Computed values

* Zr2RhIn (P4/mmm): DFT (r2SCAN) atomic volume 19.8 Å3/atom
* Bi2ScGaO6 (P21/c): r2SCAN shifted to the HSE06 gap n$_{b}$(589 nm) 2.48, refractive index at 589 nm approximately along c* 2.51, refractive index at 589 nm in a direction 9° from the a axis 2.53
* La$_{2}$Pt$_{4}$Ga$_{3}$Si (P$\bar{4}$m2, #115), neutral La-on-Ga antisite defect (4-fold site), 30-atom cell, chemical potentials of the pure elements: DFT-PBEsol formation energy 1.70 eV
* LuNa$_{2}$GaS$_{4}$ (I$\bar{4}$, #82): DFT (r2SCAN) electron effective mass 0.72 m₀
* hafnium digermanide (Cmcm, #63), temp. 300 K: DFT (r2SCAN) 50% quantile of the κ$_{L}$-weighted phonon frequency distribution 90 cm^-1, 90% quantile of the κ$_{L}$-weighted phonon frequency distribution 158 cm^-1
* Ba$_{2}$VO(PO$_{4}$)$_{2}$ (C2/c, #15), temp. 300 K: r2SCAN+U 50% quantile of the κ$_{L}$-weighted phonon frequency distribution 48 cm^-1, 90% quantile of the κ$_{L}$-weighted phonon frequency distribution 396 cm^-1
* MnAl$_{2}$TeO$_{8}$ (Cmmm, #65): r2SCAN+U spacing between the uppermost valence band and the next one of like spin 0.38 eV
* P substituting for Si at the interface between CaF$_{2}$ and the Si(111) substrate, areal density 1.95 × 10¹⁴ cm⁻²: hybrid DFT (HSE06) (remark: includes band bending; an idealized interface; this method failed its lab check) electron potential energy step due to the dopant, CaF$_{2}$ side minus Si side -0.33 eV
* Bi$_{4}$V$_{2}$O$_{11}$ (P$\bar{1}$, #2), Eu atom occupying a Bi lattice site, 2i site at (0.25, 0.47, 0.66): r2SCAN with HSE06 band edges no. of unpaired electrons for defect charge 0 6, no. of unpaired electrons for defect charge -1 7
* BaY2S4 (Pnma), holes: r2SCAN+SOC Seebeck coefficient at 300 K and a carrier concentration of 1e+18 cm⁻³ 515 uV/K, Seebeck coefficient at 300 K and a carrier concentration of 1e+19 cm⁻³ 318 uV/K, Seebeck coefficient at 300 K and a carrier concentration of 1e+20 cm⁻³ 139 uV/K, Seebeck coefficient at 300 K and a carrier concentration of 1e+21 cm⁻³ 44 uV/K
* MgCdO$_{2}$ (R$\bar{3}$m, #166), interstitial O, at the chemical potential limit most favorable to the defect: r2SCAN with HSE06 band edges (remark: further charges may be stable) formation energy ΔE$_{f}$ with the Fermi level at the center of the bandgap 2.95 eV
* La2Mn3RhP4 (P-4m2): DFT (r2SCAN) lanthanum 5d density of states at the Fermi energy per eV per lanthanum atom 0.58, lanthanum 4f density of states at the Fermi energy per eV per lanthanum atom 0.10, manganese 3d density of states at the Fermi energy per eV per manganese atom 0.43, rhodium 4d density of states at the Fermi energy per eV per rhodium atom 0.84, phosphorus 3p density of states at the Fermi energy per eV per phosphorus atom 0.24
* Ag3CrF6 (R-3c): r2SCAN+U atomic volume 14.5 Å3/atom
* Zr$_{2}$AgAl (P4/mmm, #123), uniaxially strained by +1.5% along [110], zero transverse strain: DFT (r2SCAN) avg. Fermi velocity v$_{F}$ 3.543 10⁵ m/s, strain energy 2.041 meV atom⁻¹, uniaxial stress (+ tensile, − compressive) 2.284 GPa
* AgSc(SeO$_{4}$)$_{2}$ (C2/m, #12), free carriers (electrons): r2SCAN+SOC peak thermoelectric power factor per relaxation time at 300 K for a thermopower magnitude of 100 μV/K or more 6.8 ×10¹⁰ W/(m K² s)
* Ca$_{3}$RuO$_{6}$ (R$\bar{3}$, #148): DFT (r2SCAN) averaged Ca self-IFC 134 N/m, averaged Ru self-IFC 580 N/m, averaged O self-IFC 167 N/m
* HfCuZn$_{2}$ (Cmcm, #63): DFT (r2SCAN) N(E$_{F}$) 0.56 per eV per atom
* K$_{3}$EuBi$_{2}$S$_{6}$ (C2/m, #12): hybrid DFT (HSE06) formation enthalpy -1.13 eV/atom
* Cu$_{3}$TiO$_{4}$ (Pnnm, #58): r2SCAN+U largest sphere-integrated spin magnetisation 0.68 μB, ΔE (lowest non-altermagnetic order minus lowest altermagnetic order) -2.1 meV per magnetic atom
* Ti2V2Pd (I4/mmm): DFT (r2SCAN) V$_{zz}$(Ti) -0.08 ×10²¹ V/m², η$_{Q}$(Ti) 0.00, Ti quadrupolar coupling constant C$_{Q}$ (absolute value) 0.453 MHz, maximum titanium nuclear quadrupole resonance (NQR) frequency 0.097 MHz, V$_{zz}$(V) 3.66 ×10²¹ V/m², η$_{Q}$(V) 0.00
* ordered Ba0.5Sr0.5SO3 (R-3), at the lattice parameters of BaSrSe2O6: HISS calculated band gap 6.33 eV
* TaNbSe4 (P-6m2): hybrid DFT (HSE06) maximum magnitude of the atomic-sphere moment μ(Nb) 0.58 μB, maximum magnitude of the atomic-sphere moment μ(Ta) 0.45 μB
* ErCo(CN)6·4H2O (Cmcm): r2SCAN+rVV10 electron DOS mass m$_{de}$ 11 m₀, effective density of states for electrons at T = 300 K 8.8e+20 per cm³, gap to the next-higher conduction band 0.00 eV, m$_{h}$* 4.2 m₀, density-of-states mass m$_{d}$* for holes 6.7 m₀, effective density of states in the valence band at 300 K 4.3e+20 per cm³
* BaYRh$_{4}$ (F$\bar{4}$3m, #216): DFT (r2SCAN) absorptive part of the interband relative permittivity at 0.5 eV 48, absorptive part of the interband relative permittivity at 0.75 eV 61, absorptive part of the interband relative permittivity at 1 eV 58, absorptive part of the interband relative permittivity at 1.25 eV 42, absorptive part of the interband relative permittivity at 1.5 eV 40, absorptive part of the interband relative permittivity at 2 eV 18
* tetragonal yttrium pyrogermanate: hybrid DFT (HSE06) magnetic moment per atom 0.00 μB/atom
* SrSnSi3O9 (P-6c2), holes: HSE06+SOC peak thermoelectric power factor per relaxation time at 300 K 12 ×10¹⁰ W/(m K² s), peak thermoelectric power factor per relaxation time at 600 K 18 ×10¹⁰ W/(m K² s), peak thermoelectric power factor per relaxation time at 900 K 21 ×10¹⁰ W/(m K² s)
* Cs$_{4}$ZnBeSn$_{2}$Te$_{8}$ (P4$_{2}$/nnm, #134): hybrid DFT (HSE06) calculated band gap 1.21 eV
* Ca$_{3}$SiO(100)/rhombohedral BaTiO$_{3}$(11$\bar{2}$0) interface: r2SCAN+rVV10 work of separation W$_{sep}$ 1.06 J/m^2, shortest interfacial contact distance 2.11 angstrom
* In2GaAl4P7 (Cm), neutral Al vacancy (site 4 of 4), 28-atom cell, from the pure elements: hybrid DFT (HSE06) (remark: doubtful: it includes the strain energy of another functional's geometry) formation energy 6.05 eV
* TiTaGe (I4/mmm, #139), (001) surface, film thickness 21.2 Å: hybrid DFT (HSE06) workfunction 3.64 eV
* RbTmO$_{2}$ (R$\bar{3}$m, #166), temp. 300 K: DFT (r2SCAN) cubic-to-harmonic force ratio in percent at classical thermal displacements 18, percentage of the inverse lifetime of heat-carrying phonons due to four-phonon collisions 13, wave-like tunneling share of κ$_{L}$ in percent 1
* CuBSeS (I212121), electrons: HSE06+SOC Seebeck coefficient at 600 K and a carrier concentration of 1e+18 cm⁻³ -553 uV/K, Seebeck coefficient at 600 K and a carrier concentration of 1e+19 cm⁻³ -358 uV/K, Seebeck coefficient at 600 K and a carrier concentration of 1e+20 cm⁻³ -178 uV/K, Seebeck coefficient at 600 K and a carrier concentration of 1e+21 cm⁻³ -57 uV/K